Computed values

TiBr3 (P-1) by r²SCAN+U+rVV10 => volume of the conventional unit cell (8 atoms) 229.2 Å³
half-Heusler ZrPdBi by r²SCAN+rVV10 => volume of the conventional unit cell 272.9 Å³, number of formula units Z 4
chromium aluminum gallium carbide (Cr₆Al₂GaC₃) (C2/m) by HSE06 (remark: doubtful) => volume of the conventional unit cell 303.7 Å³, number of formula units Z 2, volume per atom 12.65 Å³
cadmium mercury telluride (Cd₆HgTe₇) (R3m) by LDA => volume of the conventional unit cell (hexagonal axes) 1397 Å³, number of formula units Z 3
B2 CoTi (Pm-3m) by PBE => volume of the conventional unit cell (Z = 1) 26.58 Å³
potassium scandium chloride (K₃ScCl₆) (R3̄) by LDA => volume of the conventional unit cell (hexagonal axes, 30 atoms) 829.0 Å³
AlSi₂TaO₈ (I4̄m2) by SevenNet-0 (machine-learned potential) => volume of the conventional unit cell 239.0 Å³, number of formula units Z 2
PbSbNO₂ (P4/mmm) by PBEsol => volume of the conventional unit cell (5 atoms) 66.68 Å³, volume per atom 13.34 Å³
lithium neptunium bromide (LiNpBr₆) (R3̄) by r²SCAN+U => volume of the conventional unit cell (hexagonal axes) 758.6 Å³, number of atoms in the cell 24
Ru₂Ni₂SiGe (P3m1) by PBE => volume of the conventional unit cell 75.51 Å³, number of formula units Z 1, volume per atom 12.58 Å³
Ca-La-Co-Cu compound CaLaCoCu (C2) by HSE06 => volume of the conventional unit cell (8 atoms) 183.1 Å³
FeF₂ (ferrous fluoride) (Pbcn) by PBEsol (remark: not the ground state) => volume of the conventional unit cell (Z = 4) 138.2 Å³
Na₁₈LiMg₁₇RhBi₁₇ (Pm) by r²SCAN+rVV10 => volume of the conventional unit cell 1506 Å³, number of atoms in the cell 54, volume per atom 27.88 Å³
calcium indium carbide (CaIn₂C₂) (P3̄m1) by r2SCAN => volume of the conventional unit cell (5 atoms) 82.80 Å³
tin vanadium sulfide (SnV₁₆S₂₄) (P1̄) by r2SCAN => volume of the conventional unit cell 740.1 Å³, number of formula units Z 1
scandium zirconium manganese phosphide (ScZrMn₁₂P₇) (Pm) by PBE => volume of the conventional unit cell (Z = 1) 259.1 Å³
PbMnC₂O₆ (R3̄m) by SevenNet-l3i5 (machine-learned potential) => volume of the conventional unit cell (hexagonal axes) 385.9 Å³, number of atoms in the cell 30
bismuth telluride (Bi₈Te₉) (R3̄m) by PBE+D3(BJ) => volume of the conventional unit cell (hexagonal axes, Z = 3) 1710 Å³
SrNb₂O₆ (strontium metaniobate) (Pbcn) by HSE06 => volume of the conventional unit cell 484.2 Å³, number of atoms in the cell 36, volume per atom 13.45 Å³
cubic magnesium stannide by r²SCANh => volume of the conventional unit cell 307.1 Å³, number of atoms in the cell 12, volume per atom 25.59 Å³
indium aluminum phosphide (In₅AlP₆) (Cm) by PBE => volume of the conventional unit cell 608.5 Å³, number of atoms in the cell 24, volume per atom 25.35 Å³
Li3Sb (Pm-3n) by vdW-DF2 => volume of the conventional unit cell 150.7 Å³, number of formula units Z 2
Rb₂SBr₄I₂ (C2/m) by r2SCAN => volume of the conventional unit cell (Z = 2) 633.2 Å³, volume per atom 35.18 Å³
Zr2SnS6 (P63/mmc) by r²SCAN+rVV10 => volume of the conventional unit cell 422.6 Å³, number of atoms in the cell 18
antiperovskite Cr₃GaN by PET-OMat-S (machine-learned potential) => volume of the conventional unit cell 56.03 Å³, number of atoms in the cell 5
Ru-Be compound Ru₃Be₁₇ (Im3̄) by r2SCAN => volume of the conventional unit cell (Z = 8) 1440 Å³
Ti-Ni-Cu compound Ti₃NiCu₂ (P4/mmm) by r2SCAN => volume of the conventional unit cell (6 atoms) 84.54 Å³
iridium nickel silicide (IrNiSi₂) (Pmn2₁) by r²SCAN+rVV10 => volume of the conventional unit cell (Z = 2) 105.2 Å³
Ag₂CdSiSeS₃ (Cm) by r2SCAN => volume of the conventional unit cell 368.6 Å³, number of atoms in the cell 16
calcium magnesium phosphide (CaMg₂P₂) (P3̄m1) by PET-OMAD-S (machine-learned potential) => volume of the conventional unit cell 105.6 Å³, number of formula units Z 1
Na₂Fe(CO₃)₂ (R3̄) by r2SCAN => volume of the conventional unit cell (hexagonal axes) 347.5 Å³, number of atoms in the cell 33
La-Zr-Pb compound LaZr₂Pb (Cmcm) by HSE06 => volume of the conventional unit cell 457.3 Å³, number of atoms in the cell 16